First-principles data

At the r2SCAN, harmonic level, rhombohedral Y3Pd4 in No. 148 shows a ratio of the lowest phonon gap's upper edge to its lower (1 if there is no gap) by r2SCAN of 1, a zero-point energy by r2SCAN of 20.3 meV per atom and a vibrational entropy at 298 K by r2SCAN of 303.8 J/(mol K).

At the r2SCAN, harmonic level, wurtzite-stannite Cu2MgSiS4 shows a ratio of the lowest phonon gap's upper edge to its lower (1 if there is no gap) by r2SCAN of 1.04, a zero-point energy by r2SCAN of 45.7 meV per atom and a vibrational entropy at 298 K by r2SCAN of 217.6 J/(mol K).

At the r2SCAN, harmonic level, tetragonal Sc3Ni2 in No. 139 shows a ratio of the lowest phonon gap's upper edge to its lower (1 if there is no gap) by r2SCAN of 1, a zero-point energy by r2SCAN of 28.2 meV per atom and a vibrational entropy at 298 K by r2SCAN of 178.5 J/(mol K).

According to r2SCAN, harmonic, cubic ThB12 (thorium dodecaboride) in No. 225 (element: Th) has a ratio of the lowest phonon gap's upper edge to its lower (1 if there is no gap) by r2SCAN of 1.73, a zero-point energy by r2SCAN of 112.2 meV per atom, a vibrational entropy at 298 K by r2SCAN of 112 J/(mol K), a mean frequency of Th's vibrations by r2SCAN of 143 cm⁻¹, a mean force constant of Th by r2SCAN of 306 N/m and a root-mean-square displacement of Th along one axis at 0 K by r2SCAN of 0.0232 Å.

According to r2SCAN+rVV10, harmonic, Li2CN2 in I4/mmm has a ratio of the lowest phonon gap's upper edge to its lower (1 if there is no gap) by r2SCAN of 1.13, a zero-point energy by r2SCAN of 106.1 meV per atom and a vibrational entropy at 298 K by r2SCAN of 69.5 J/(mol K).

According to r2SCAN, harmonic, tetragonal Na4Pd2O in No. 129 has a ratio of the lowest phonon gap's upper edge to its lower (1 if there is no gap) by r2SCAN of 1, a zero-point energy by r2SCAN of 32.8 meV per atom and a vibrational entropy at 298 K by r2SCAN of 231.0 J/(mol K).

According to r2SCAN, harmonic, monoclinic PaSbO5 in No. 15 has a ratio of the lowest phonon gap's upper edge to its lower (1 if there is no gap) by r2SCAN of 1.03, a zero-point energy by r2SCAN of 66.0 meV per atom and a vibrational entropy at 298 K by r2SCAN of 140.0 J/(mol K).

According to r2SCAN, harmonic, monoclinic Y2Hf3N6 in No. 12 has a ratio of the lowest phonon gap's upper edge to its lower (1 if there is no gap) by r2SCAN of 1, a zero-point energy by r2SCAN of 62.6 meV per atom and a vibrational entropy at 298 K by r2SCAN of 231 J/(mol K).